DFT results

We ran r2SCAN+rVV10 shifted to the HSE06 gap on RbKIn2I4 [P2/m] and found that its refractive index at 589 nm normal to the bc plane is 2.18, its n (E ∥ b, λ = 589 nm) is 2.19 and its refractive index for 589 nm light polarised parallel to the c-axis is 2.19. When In2 Pt3 Sb1 [Cmcm, orthorhombic] is calculated with DFT (r2SCAN), the unscreened plasma energy of the conduction electrons is 5.56 eV, the lowest bare plasma energy over all polarisations is 4.96 eV, the first (lowest) plasmon energy is 13.36 eV, the negative of the ratio of the real to the imaginary part of the permittivity at 633 nm is 0.54, the absorptance averaged over the solar spectrum in the opaque limit is 35 % and the VLT (10 nm film) is 36 %.